{"compound": "TaN (10-10) [P-6m2] on top of cubic LaMg (100)", "method": "r2SCAN+rVV10", "work of separation [J/m²]": 2.43, "shortest distance across [Å]": 2.33, "contact potential [eV]": 2.90}
{"compound": "F-43m CuI(110) on I-42d ZnSnAs2(110)", "method": "r2SCAN+rVV10", "work of separation [J/m²]": 0.92, "shortest distance across [Å]": 2.30, "interface dipole [eV]": -0.13}
{"compound": "perovskite LaRhO3 (001) on top of cubic PbTe (110)", "method": "r2SCAN+rVV10", "work of separation [J/m²]": 0.89, "shortest distance across [Å]": 2.34, "interface dipole [eV]": -0.51}
{"compound": "I4/m Ta4N5(100) on Im-3m W(110), fit 2", "method": "r2SCAN+rVV10", "work of separation [J/m²]": 3.94, "shortest distance across [Å]": 2.14, "contact potential [eV]": -1.53}
{"compound": "rhombohedral LiPb (10-11) on top of cubic ZrRh3 (100)", "method": "r2SCAN+rVV10", "work of separation [J/m²]": 2.78, "shortest distance across [Å]": 2.61, "contact potential [eV]": -0.73}
{"compound": "tetragonal Sn (100) on top of fcc Au (110), fit 2", "method": "r2SCAN+rVV10", "work of separation [J/m²]": 1.84, "shortest distance across [Å]": 2.78, "contact potential [eV]": -1.09}
{"compound": "body-centered tetragonal In (101) on top of oP10-CrB4 (100), fit 4", "method": "r2SCAN+rVV10", "work of separation [J/m²]": 2.98, "shortest distance across [Å]": 2.59, "contact potential [eV]": 0.180}
{"compound": "scheelite-structured PbWO4 (001)–Sb (0001) interface", "method": "r2SCAN+rVV10", "remark": "this method failed a lab check: a work of adhesion's change between two substrates", "work of separation [J/m²]": 0.30, "work of adhesion (at most twice the metal's surface energy) [J/m²]": 0.30, "contact angle [degrees]": 90}
{"compound": "tetragonal YB4 (110) on top of rhombohedral CdCl2 (0001)", "method": "r2SCAN+rVV10", "remark": "this method failed a lab check: work of separation", "work of separation [J/m²]": 0.71}
{"compound": "hexagonal C (0001) on top of tetragonal BiOI (001)", "method": "r2SCAN+rVV10", "remark": "this method failed a lab check: work of separation", "work of separation [J/m²]": 0.27}
{"compound": "D88 Ti5Si3 (10-10) on top of triclinic HfZrO4 (001) [baddeleyite (001)]", "method": "r2SCAN+rVV10", "remark": "this method failed a lab check: work of separation", "work of separation [J/m²]": 2.49}
{"compound": "β-Mo2N (100) on top of tetragonal La2O2Te (102)", "method": "r2SCAN+rVV10", "remark": "this method failed a lab check: work of separation", "work of separation [J/m²]": 1.14}